DFT results

Calculations on monoclinic TaWSeTe<sub>3</sub> in Pm, no. 6 with DFT (PBEsol) yield a cell volume of 287.8 Å³ and a number of formula units Z of 2.
Calculations on triclinic GeNb<sub>2</sub>O<sub>5</sub> in P-1, no. 2 with r2SCAN meta-GGA yield a cell volume (Z = 6) of 724.3 Å³ and a volume per atom of 15.09 Å³.
Calculations on tetragonal WAs (tungsten arsenide) in I4<sub>1</sub>md, no. 109 with r2SCAN meta-GGA yield a cell volume of 130.0 Å³ and a number of atoms in the cell of 8.
With PET-OMat-S (machine-learned potential), we obtain for PdNiGeSi in Pmc21 a cell volume (Z = 2) of 114.9 Å³.
With r2SCAN meta-GGA, we obtain for ZrFe3Co2 in Imm2 a cell volume of 158.8 Å³ and a number of atoms in the cell of 12.
With r²SCAN+rVV10, we obtain for triclinic C<sub>15</sub>H<sub>18</sub>ClIN<sub>2</sub>O<sub>2</sub>Pt in P-1, no. 2 a cell volume (Z = 2) of 827.2 Å³.
Calculations on USbS in P4/nmm with DFT (PBE) yield a cell volume (6 atoms) of 140.0 Å³ and a volume per atom of 23.34 Å³.
Calculations on orthorhombic CdAg<sub>2</sub>GeSSe<sub>3</sub> in Amm2, no. 38 with PET-OMAD-S (machine-learned potential) yield a cell volume (Z = 4) of 792.2 Å³ and a volume per atom of 24.76 Å³.
With r²SCAN+rVV10, we obtain for rhombohedral ScBe<sub>3</sub>As<sub>3</sub> (scandium beryllium arsenide) in R-3, no. 148 a cell volume (hexagonal axes) of 689.6 Å³, a number of atoms in the cell of 42 and a volume per atom of 16.42 Å³.
With r2SCAN meta-GGA, we obtain for tetragonal Ti<sub>4</sub>TaSi<sub>3</sub> (titanium tantalum silicide) in I4/mcm, no. 140 a cell volume (Z = 4) of 495.7 Å³.
Calculations on orthorhombic V<sub>2</sub>Al<sub>5</sub>Ge<sub>5</sub> (vanadium aluminum germanide) in Cmcm, no. 63 with r2SCAN meta-GGA yield a cell volume of 785.3 Å³, a number of atoms in the cell of 48 and a volume per atom of 16.36 Å³.
Calculations on monoclinic YScAl<sub>2</sub>N<sub>4</sub> (yttrium scandium aluminum nitride) in P2/m, no. 10 with DFT-LDA yield a cell volume of 82.57 Å³ and a number of atoms in the cell of 8.
With PET-OMat-S (machine-learned potential), we obtain for MnCo2Sn in Fm-3m a cell volume of 214.7 Å³ and a number of atoms in the cell of 16.
With DFT (PBEsol), we obtain for monoclinic Y<sub>4</sub>Pb<sub>7</sub>Ge (yttrium lead germanide) in Cm, no. 8 a cell volume of 638.9 Å³ and a number of atoms in the cell of 24.
With HSE06 hybrid DFT, we obtain for triclinic CuWO4 in P-1 (remark: not the ground state) a cell volume of 136.7 Å³, a number of atoms in the cell of 12 and a volume per atom of 11.40 Å³.
Calculations on trigonal Ga<sub>7</sub>AlN<sub>8</sub> (gallium aluminum nitride) in P3m1, no. 156 with r2SCAN meta-GGA yield a cell volume of 180.0 Å³ and a number of formula units Z of 1.
Calculations on orthorhombic HfTiNbN<sub>3</sub> (hafnium titanium niobium nitride) in Imm2, no. 44 with PET-MAD-S 1.6 (machine-learned potential) yield a cell volume of 128.4 Å³ and a number of formula units Z of 2.
With DFT (PBEsol), we obtain for monoclinic ZnGeO<sub>2</sub> in Pm, no. 6 a cell volume of 113.5 Å³ and a number of formula units Z of 2.
Calculations on A15 RhNb<sub>3</sub> with r2SCAN meta-GGA yield a cell volume of 136.4 Å³ and a number of atoms in the cell of 8.
Calculations on monoclinic BeZnHgSe<sub>3</sub> (beryllium zinc mercury selenide) in Cm, no. 8 with MACE-MPA-0 (machine-learned potential) yield a cell volume (12 atoms) of 279.9 Å³.
With r²SCAN+D4, we obtain for LiYbCl3 in Cmcm a cell volume of 406.6 Å³, a number of atoms in the cell of 20 and a volume per atom of 20.33 Å³.
With SevenNet-l3i5 (machine-learned potential), we obtain for tetragonal Cr-Rh-Ni compound CrRh<sub>2</sub>Ni<sub>9</sub> in P4/mmm, no. 123 a cell volume (12 atoms) of 138.2 Å³.
Calculations on monoclinic sodium tetratitanate (Na<sub>2</sub>Ti<sub>4</sub>O<sub>9</sub>) in C2/m, no. 12 with DFT (PBEsol) yield a cell volume of 345.9 Å³, a number of formula units Z of 2 and a volume per atom of 11.53 Å³.
With MACE-MPA-0 (machine-learned potential), we obtain for tetragonal LiAuAgPO<sub>4</sub> in I-4, no. 82 a cell volume of 207.9 Å³, a number of formula units Z of 2 and a volume per atom of 13.00 Å³.
With DFT (PBEsol), we obtain for tetragonal CdLiPSe<sub>4</sub> in I-4, no. 82 a cell volume of 367.3 Å³, a number of atoms in the cell of 14 and a volume per atom of 26.24 Å³.
Calculations on Tl2Ca(CO3)2 in R-3m with optB86b-vdW yield a cell volume (hexagonal axes) of 489.7 Å³ and a number of atoms in the cell of 33.
With DFT (PBEsol), we obtain for cubic Ir-Co-Zn-Ga compound IrCoZnGa in F-43m, no. 216 a cell volume (Z = 4) of 201.1 Å³.
Calculations on cubic Zn-Cd compound ZnCd<sub>2</sub> in Fm-3m, no. 225 with DFT (PBEsol) yield a cell volume of 250.2 Å³ and a number of atoms in the cell of 12.
With AM05, we obtain for MgHg3O4 in P-43m a cell volume of 129.3 Å³, a number of atoms in the cell of 8 and a volume per atom of 16.16 Å³.
With PET-OMat-S (machine-learned potential), we obtain for Ti2TaW3 in P3m1 a cell volume (6 atoms) of 99.25 Å³ and a volume per atom of 16.54 Å³.
Calculations on orthorhombic Ta-Ir compound Ta<sub>3</sub>Ir<sub>5</sub> in Pbam, no. 55 with r2SCAN meta-GGA yield a cell volume of 247.2 Å³, a number of atoms in the cell of 16 and a volume per atom of 15.45 Å³.
Calculations on monoclinic BiMgSbF<sub>8</sub> in Cm, no. 8 with r²SCAN+D3(BJ) yield a cell volume of 308.6 Å³ and a number of formula units Z of 2.